Calculated properties

* hexagonal cadmium sulfide, Cd vacancy migration, ion charge: 2, path: the easiest that leads in all three directions: r²SCAN+rVV10 on a learned potential's paths 3D migration barrier 0.79 eV
* orthorhombic Ag2 Ba1 Ca3 Ir2 N2 (Fmmm): r2SCAN meta-GGA volume per atom 20.9 A^3/atom